MgHgTe2 in P-4m2, holes
functional: r2SCAN+SOC
remark: The undoped crystal's own electrons and holes change the coefficient by 10 μV/K or more up to 10¹⁸ per cm³ at 900 K, and the second set's often at heavier doping and lower temperature too. Those values hang on the gap, and on giving electrons and holes the same relaxation time. r2SCAN usually makes a gap too narrow. HSE06 gives these bands a gap of 1.13 eV
maximum power factor per unit relaxation time (PF/τ) at 300 K: 6.4 ×10¹⁰ W/(m K² s)
maximum power factor per unit relaxation time (PF/τ) at 600 K: 19 ×10¹⁰ W/(m K² s)
maximum power factor per unit relaxation time (PF/τ) at 900 K: 37 ×10¹⁰ W/(m K² s)

Bi5CuS8 in C2, no. 5, electrons
functional: r2SCAN+SOC
remark: The undoped crystal's own electrons and holes change the coefficient by 10 μV/K or more up to 10¹⁹ per cm³ at 300 K, up to 10²⁰ at 600 K and up to 10²⁰ at 900 K, and the second set's often at heavier doping and lower temperature too. Those values hang on the overlap, and on giving electrons and holes the same relaxation time. r2SCAN can close a real gap. HSE06 gives these bands a gap of 0.32 eV
maximum power factor per unit relaxation time (PF/τ) at 300 K: 3.1 ×10¹⁰ W/(m K² s)
maximum power factor per unit relaxation time (PF/τ) at 600 K: 4.5 ×10¹⁰ W/(m K² s)
maximum power factor per unit relaxation time (PF/τ) at 900 K: 5.3 ×10¹⁰ W/(m K² s)

Sr3AlSb3 in Cmce, electrons
functional: HSE06+SOC
highest power factor normalised by the relaxation time at 300 K with a Seebeck coefficient of magnitude no less than 100 microvolts per K: 2.6 ×10¹⁰ W/(m K² s)
highest power factor normalised by the relaxation time at 600 K with a Seebeck coefficient of magnitude no less than 100 microvolts per K: 14 ×10¹⁰ W/(m K² s)

rhombohedral perovskite HgTiO3 in R-3c, no. 167, electrons
functional: HSE06+SOC
highest power factor normalised by the relaxation time at 600 K with a Seebeck coefficient of magnitude no less than 100 microvolts per K: 7.8 ×10¹⁰ W/(m K² s)

Ca2HfZrO6 in P21/c, no. 14, electrons
functional: r2SCAN+SOC
highest power factor normalised by the relaxation time at 300 K with a Seebeck coefficient of magnitude no less than 100 microvolts per K: 8.6 ×10¹⁰ W/(m K² s)

MgTe2O5 in Pbcn, no. 60, electrons
functional: HSE06+SOC
maximum power factor per unit relaxation time (PF/τ) at 300 K: 7.3 ×10¹⁰ W/(m K² s)
maximum power factor per unit relaxation time (PF/τ) at 600 K: 16 ×10¹⁰ W/(m K² s)

CaBi2F12 in P-1, no. 2, electrons
functional: r2SCAN+SOC
maximum power factor per unit relaxation time (PF/τ) at 300 K: 4.1 ×10¹⁰ W/(m K² s)
maximum power factor per unit relaxation time (PF/τ) at 600 K: 9.2 ×10¹⁰ W/(m K² s)
maximum power factor per unit relaxation time (PF/τ) at 900 K: 12 ×10¹⁰ W/(m K² s)

Sn4TeSe2S in P2/m, no. 10, electrons
functional: r2SCAN+SOC
remark: The undoped crystal's own electrons and holes change the coefficient by 10 μV/K or more up to 10²⁰ per cm³ at 300 K, up to 10²⁰ at 600 K and up to 10²⁰ at 900 K, and the second set's often at heavier doping and lower temperature too. Those values, of which some even have their sign reversed, hang on the overlap, and on giving electrons and holes the same relaxation time. r2SCAN can close a real gap. HSE06 gives these bands no gap
maximum power factor per unit relaxation time (PF/τ) at 300 K: 6.9 ×10¹⁰ W/(m K² s)
maximum power factor per unit relaxation time (PF/τ) at 600 K: 27 ×10¹⁰ W/(m K² s)
maximum power factor per unit relaxation time (PF/τ) at 900 K: 59 ×10¹⁰ W/(m K² s)

Ca2Pd(PO4)2 in C2/m, no. 12, holes
functional: r2SCAN+SOC
remark: The holes are so heavy that they may hop rather than move in bands, which the calculation assumes
maximum power factor per unit relaxation time (PF/τ) at 300 K: 14 ×10¹⁰ W/(m K² s)
maximum power factor per unit relaxation time (PF/τ) at 600 K: 16 ×10¹⁰ W/(m K² s)
maximum power factor per unit relaxation time (PF/τ) at 900 K: 15 ×10¹⁰ W/(m K² s)

weberite-type Ag2Te2O7, electrons
functional: HSE06+SOC
maximum power factor per unit relaxation time (PF/τ) at 300 K: 3.1 ×10¹⁰ W/(m K² s)
maximum power factor per unit relaxation time (PF/τ) at 600 K: 8.7 ×10¹⁰ W/(m K² s)
maximum power factor per unit relaxation time (PF/τ) at 900 K: 15 ×10¹⁰ W/(m K² s)

Pb2Ti3O8 in C2/m, holes
functional: r2SCAN+SOC
maximum power factor per unit relaxation time (PF/τ) at 300 K: 4.4 ×10¹⁰ W/(m K² s)
maximum power factor per unit relaxation time (PF/τ) at 600 K: 12 ×10¹⁰ W/(m K² s)
maximum power factor per unit relaxation time (PF/τ) at 900 K: 21 ×10¹⁰ W/(m K² s)

SrCl2·6H2O in P321, no. 150, electrons
functional: r2SCAN+SOC
maximum power factor per unit relaxation time (PF/τ) at 300 K: 2.8 ×10¹⁰ W/(m K² s)
maximum power factor per unit relaxation time (PF/τ) at 600 K: 7.9 ×10¹⁰ W/(m K² s)
maximum power factor per unit relaxation time (PF/τ) at 900 K: 14 ×10¹⁰ W/(m K² s)